CaTiGe2O7 [C2] by HSE06+BSE → binding energy of the lowest direct exciton 1.364 eV, energy of the lowest bright exciton 3.745 eV, refractive index at 589 nm with excitons 2.005